[HSE06] AgSn2Te3 (Immm, orthorhombic), +3% uniaxial strain along [010], other dimensions held (remark: without LO-TO splitting): highest optical phonon frequency at Γ = 116 cm^-1
[r²SCAN+U and HSE06] CaMn2O6 (C2/m, monoclinic): electronic contribution to the dielectric constant = 7.40, ionic dielectric constant = 7.52, n = 2.72, optical anisotropy Δn = 1.701, reflectivity below the band gap = 0.214, α_el = 17.2 Å³ per formula unit